Simulation summary

| Crystal | Space group | System | Functional | Remark | Result |
|---|---|---|---|---|---|
| cubic PtAl(110)/cubic SnF3(110) stack | - | - | r2SCAN+rVV10 with HSE06 band edges | this method failed a lab check: a barrier's change between two metals on one substrate | electron injection barrier 0.805 eV; hole injection barrier 3.17 eV |
| Co5Ta | Cmmm | - | r2SCAN meta-GGA | - | V/N 12 Å3/atom |
| Fe11O12 | P-1 | - | r2SCAN+U | - | incompressibility 172 GPa |
| S5SbSe | P1 | - | r2SCAN+rVV10 | - | ∂E_g/∂p -250 meV/GPa; theoretical ∂E_g/∂(ln V) 2.20 eV; theoretical hydrostatic deformation potential of the lowest direct gap (dE/d ln V) 1.95 eV; bulk modulus B 8.8 GPa |
| BeNaSb | P6_3/mmc | temperature: 900, bands: hse06, carriers: electrons, doping: 19 | AMSET without the carriers' screening of phonons (r2SCAN's bands fitted to HSE06's, with spin-orbit coupling) | - | Seebeck coefficient calculated with AMSET at 900 K and an electron concentration of 10¹⁹ cm⁻³ -526 uV/K; AMSET power factor at 900 K and optimal electron doping 44.4 μW/(cm K²); maximum n-type power factor along the best axis at 900 K (AMSET) 53.1 μW/(cm K²); AMSET n-type PF_best/PF_worst at 900 K and the optimal doping for the best axis 1.3; peak n-type ZT at 900 K with an assumed lattice thermal conductivity 1.61 |
| Ca2O6PuSr | R3 | - | HSE06 hybrid DFT | - | theoretical minimum direct band gap 2.79 eV |
| YTh3P4 | Pm-3m | - | r2SCAN meta-GGA | - | N(E_F) 0.45 per eV per atom |
| Ba2O6PuU | I4/m | - | r2SCAN+U | - | magnitude of the U spin magnetic moment with spin-orbit coupling 0.87 μB; magnitude of the Pu spin magnetic moment with spin-orbit coupling 4.15 μB |